First-principles data

tetragonal PbTiO₃ (space group P4mm, no. 99) (biaxially strained by +2% in the (001) plane) was studied in DFT (PBEsol) (remark: doubtful), where its mean in-plane normal stress in the tension-positive convention equals 3.284 GPa.

Within HSE06@PBE, a F dopant on an O site in alpha-quartz SiO₂ (space group P3₂21, no. 154) (substituted fraction x = 1/18) is found to have a calculated largest gap near E_F of 3.225 eV, a calculated occupied-unoccupied gap of 2.906 eV, a net μ_spin per cell of 1 μB and a highest spin magnetic moment among all atomic sites of 0.293 μB. As measured, undoped SiO2 (hexagonal, P3121) has a band gap of 8.9 eV (direct).